Simulation summary

Cu2NiMn3(PO4)6 (P1) was studied in r²SCAN+U, where its highest spin moment in any atom-centred sphere equals 2.57 Bohr magnetons.

Within r²SCAN+U, PaHfMoO6 (P-31c) is found to have an energy above hull (E_hull) of 165 meV per atom, a mass per unit volume of 8.46 g/cc and a formation energy with SOC of -3.218 eV atom⁻¹.

GaNb2S4 (Imm2) was studied in r²SCAN, where its resistivity–mean free path product along the worst axis equals 87.3 ×10⁻¹⁶ Ω m².

Within r²SCAN shifted to the HSE06 gap + spin-orbit coupling, Na2LiI2Br (Cmc21) is found to have a refractive index along the a axis at 589 nm of 1.85, a refractive index along the b axis at 589 nm of 1.84 and a refractive index n_c at 589 nm of 1.84.

MgSiN2 (Cm) was studied in GGA-PBEsol, where its atomic volume equals 10.7 Å³/atom.

PdZn2 (Fddd) was studied in r²SCAN, where its net magnetic moment μ equals 0.00 μB/atom.

PtN2 (platinum pernitride) (No. 205) was studied in r²SCAN, where its atomic volume equals 9.3 Å³/atom.

CrNaCs2Cl6 (No. 225) was studied in r²SCAN+U+rVV10 shifted to the HSE06 gap, where its refractive index in the long-wavelength limit equals 1.77, its high-frequency dielectric constant equals 3.13, its refractive index at a wavelength of 589 nm equals 1.81, its Abbe no. equals 29, its direct optical absorption onset E_onset at 1 μm⁻¹ equals 4.14 eV and its calculated absorption edge offset above E_g equals 0.31 eV.

Sr3NiNb2O9 (strontium nickel niobate) (No. 164) was studied in r²SCAN+U shifted to the HSE06 gap, where its refractive index in the long-wavelength limit equals 2.10, its high-frequency dielectric constant equals 4.42, its refractive index at a wavelength of 589 nm equals 2.16, its long-wavelength birefringence equals 0.019, its 589 nm birefringence equals 0.021 and its Abbe no. equals 28.

Within r²SCAN+rVV10, C14H14BrFO (No. 1) is found to have a dE_g/dP of -60.2 meV/GPa, a calculated hydrostatic deformation potential of the gap (dE_g/dlnV) of 0.76 eV, a calculated logarithmic volume derivative of the minimum direct bandgap of 1.08 eV and an incompressibility K of 12.7 GPa.

Within r²SCAN+rVV10, Ge3As2Se3 (R3m) is found to have a net magnetic moment μ of 0.00 μB/atom.

Ta8V (No. 139) was studied in vdW-DF2, where its atomic volume equals 18.6 Å³/atom.

AlGa6Ag (No. 2) was studied in r²SCAN, where its zz component of the Ag electric-field-gradient tensor in its principal axis system equals 6.21 ×10²¹ V/m², its Ag quadrupolar asymmetry parameter η_Q equals 0.06, its zz component of the Al electric-field-gradient tensor in its principal axis system equals -1.73 ×10²¹ V/m², its Al quadrupolar asymmetry parameter η_Q equals 0.68, its modulus of the aluminum nuclear quadrupole coupling e²Qq/h equals 6.13 MHz and its highest nuclear quadrupole resonance frequency of aluminum equals 1.71 MHz.

Within r²SCAN, PdCa2SrBa (No. 123) (remark: metallic, and in good metals electrons carry most of the heat) is found to have a bulk-to-shear modulus ratio of 1.91, a longitudinal speed of sound of 3.38 km s⁻¹, a transverse elastic wave velocity v_t of 1.88 km s⁻¹, a mean sound velocity v_m of 2.09 km s⁻¹, a Debye temperature of 180 K and a minimum lattice thermal conductivity κ_min of 0.33 W m⁻¹ K⁻¹.

U2ScRb2S6 (No. 12) was studied in r²SCAN+rVV10, where its net magnetic moment μ equals 0.45 μB/atom.

Within HSE06, Ba2Ag2Te3 (C2/m) is found to have a calculated minimum direct band gap of 2.05 eV, a calculated energy gap including spin-orbit interaction of 1.72 eV and a calculated direct gap E_g,dir with spin-orbit coupling included of 1.88 eV.

Within r²SCAN, Nb3LiCl8 (No. 64) is found to have a distance between the nearest lithium and chlorine atoms of 2.33 Å and a distance between the nearest niobium and chlorine atoms of 2.45 Å.

Within r²SCAN with HSE06 band edges, H_i in ZnLa2BaO5 (No. 140) (in the growth limit that most favours this defect) is found to have a formation energy (E_F = E_g/2) of 0.82 eV.

Within r²SCAN+rVV10 shifted to the HSE06 gap, C14H19NO5 (No. 1) is found to have a refractive index in the long-wavelength limit of 1.64, a high-frequency dielectric constant of 2.69, a refractive index at a wavelength of 589 nm of 1.67, a long-wavelength birefringence of 0.184, a 589 nm birefringence of 0.216 and an Abbe no. of 30.

Zn6S5Se (No. 157) was studied in r²SCAN, where its ΔH_f equals -0.97 eV atom⁻¹.

Within r²SCAN, Rh in Cu at 600 K is found to have a ΔG_seg at grain boundaries of -0.129 eV, an E_seg at the most stable site of -0.247 eV and a volume change per dissolved impurity atom of 2.98 Å³.

Cd2Pb2S3Te (No. 6) was studied in LDA, where its polycrystalline shear wave velocity equals 1.320 km s⁻¹ and its θ_D from elastic constants equals 145.6 K.

Li2TaIr4Al (P4/mmm) was studied in GGA-PBEsol, where its modulus of rigidity (G) equals 104 GPa and its Young's modulus E equals 270 GPa.

Rb2F3 (Cmc21) was studied in r²SCAN, where its energy above hull (E_hull) equals 50 meV per atom, its cohesive energy E_c equals 3.15 eV atom⁻¹ and its mass per unit volume equals 3.81 g/cc.

A (110)-oriented surface of AuPt2Hf (No. 123) (d_slab = 9.7 Å) was studied in r²SCAN, where its average nearest-neighbor distance equals 2.731 Å, its film thickness measured between the outermost atomic centers equals 7.806 Å and its shortest interatomic distance equals 2.696 Å.

Within HISS, RuHf3N4 (No. 65) (same cell size and shape as Hf3TiN4) is found to have a calculated energy band gap of 0.00 eV.

Within r²SCAN, Tl8RhLa2 (No. 123) is found to have a bare Drude plasma energy of 4.20 eV, a minimum unscreened plasma energy over polarizations of 3.45 eV, a lowest plasmon energy of 10.85 eV, a plasmonic quality factor −ε_1/ε_2 at 633 nm of 0.76, an opaque-surface solar absorptance α_sol of 30 % and a luminous transmittance of a 10 nm thick film of 27 %.

Within r²SCAN+rVV10, a film of Cu2SnTe3 (010) on YCuS2 (100), lattice match 2 is found to have a minimum distance across the interface d_min of 2.31 Å and a potential step due to the interface dipole of -0.396 eV.

Within HSE06, Mn on Ga's site in amorphous InGaZnO4 (remark: this method missed its lab check; a learned potential made the glass) is found to have a σ of the vertical level E − E_V over sites, q = +1 → 0 of 0.21 eV, a σ of the vertical level E − E_V over sites, q = 0 → +1 of 0.14 eV and a σ of the vertical level E − E_V over sites, q = -1 → 0 of 0.48 eV.

Within HSE06, a (100)-oriented surface of ScLa2Ge2 (No. 127) (d_slab = 7.5 Å) (remark: doubtful: it includes the strain energy of another functional's geometry) is found to have a specific surface energy of 1.31 J/m².

Pb4Zr3TiO12 (PZT 75/25) (No. 8) was studied in r²SCAN, where its CBM effective mass equals 0.96 mₑ.

Ga4SiSe7 (No. 7) was studied in r²SCAN+rVV10, where its atomic volume equals 25.9 Å³/atom.